crystal  functional  remark  valence band offset ΔE$_v$ (positive if lower in SnO) [eV]  conduction band offset ΔE$_c$ (positive if lower in SnO) [eV]
trigonal Nd$_2$O$_2$Se(01$\bar{1}$1)/tetragonal SnO(001) heterointerface  r2SCAN+rVV10 with HSE06 band edges  4f levels left out  -0.63  2.11